{"compound": "FLiBe (Li₂BeF₄)", "space_group": "No. 122", "system": "start: r²SCAN", "method": "GW (G0W0 from r2SCAN)", "calculated energy gap [eV]": 13.51}
{"compound": "CsCdF₂I", "space_group": "No. 47", "system": "(001) in-plane biaxial strain of -0.5%", "method": "PBE0@PBE", "calculated energy gap [eV]": 3.92}
{"compound": "rocksalt rubidium fluoride", "space_group": "No. 225", "system": "(110) in-plane biaxial strain of -3%", "method": "HSE06@PBE", "calculated energy gap [eV]": 7.62, "experimental value": "unstrained RbF (Fm-3m): band gap = 10.4 eV"}
{"compound": "strontium aluminum vanadium oxide (Sr₂AlVO₆)", "space_group": "No. 225", "method": "HSE06", "calculated energy gap [eV]": 2.58}
{"compound": "TlVMo3S8", "space_group": "P-6m2", "method": "HSE06", "calculated energy gap [eV]": 1.45}
{"compound": "B₂PSb", "space_group": "No. 115", "system": "external pressure of 8 GPa", "method": "PBEsol0", "calculated energy gap [eV]": 1.86}
{"compound": "barium terbium zinc oxide (BaTb₂ZnO₅)", "space_group": "No. 62", "method": "HSE06", "remark": "4f levels left out", "calculated energy gap [eV]": 4.63}
{"compound": "KBaF3", "space_group": "Pm-3m", "method": "r2SCAN", "calculated energy gap [eV]": 5.21}